Calculations on CoRh₃Bi₄P₄ (space group #1) with r2SCAN (remark: doubtful: the average over energy may be far from the value at the Fermi level itself, and can even change the other way) yield a density of states within about 0.4 eV of the Fermi level of 0.222 states/eV per atom. Calculations on Nb₂CdC (space group #194) with rSCAN yield a formation energy of -0.45 eV per atom. With r2SCAN, we obtain for SrPtZn2Ge (space group Imm2) a mean Bader charge (Sr) of 1.41 e, a mean Bader charge (Pt) of -1.12 e, a mean Bader charge (Zn) of 0.03 e and a mean Bader charge (Ge) of -0.36 e. With r2SCAN, we obtain for Sc₂Nb₃Ge₃ (space group #38) an elastic constant (C44) of 70.7 GPa, an elastic constant (C55) of 69.5 GPa and an elastic constant (C66) of 68.8 GPa. Calculations on electrons in Na2AuAs (space group Cmcm) with r2SCAN + SOC (remark: The undoped crystal's own electrons and holes change the coefficient by 10 μV/K or more up to 10¹⁸ per cm³ at 600 K and up to 10¹⁹ at 900 K, and the second set's often at heavier doping and lower temperature too. Those values hang on the gap, and on giving electrons and holes the same relaxation time. r2SCAN usually makes a gap too narrow. HSE06 gives these bands a gap of 0.69 eV) yield a Seebeck coefficient at 300 K (doping 1e+18 per cm³) of -384 μV/K, a Seebeck coefficient at 300 K (doping 1e+19 per cm³) of -200 μV/K and a Seebeck coefficient at 300 K (doping 1e+20 per cm³) of -68 μV/K. Calculations on CoGaSn (space group #12) with r2SCAN yield an elastic constant (C44) of 73.9 GPa, an elastic constant (C55) of 63.8 GPa, an elastic constant (C66) of 70.6 GPa, an elastic constant (C15) of -5.0 GPa, an elastic constant (C25) of 7.3 GPa and an elastic constant (C35) of 7.3 GPa. With mTASK, we obtain for CsCuC₂ (space group #131) a computed smallest direct gap of 2.858 eV. With LDA, we obtain for Li₂GeSSe₂ (space group #36) a computed smallest direct gap of 1.833 eV.